Compound & Space group & Case & Functional & Theoretical optical bandgap [eV] & observed \\
\hline
K2PdSe10 & Pbam & on the r2SCAN+rVV10 structure & r²SCAN+rVV10 with independent particles and HSE06's gap, where absorption reaches 1 per μm & 1.89 & - \\
cubic gallium(III) antimonide & - & using the r2SCAN-rVV10 relaxed structure & r²SCAN+rVV10 with independent particles and G0W0's gap, where absorption reaches 1 per μm & 0.98 & band gap 0.67 eV (298 K) \\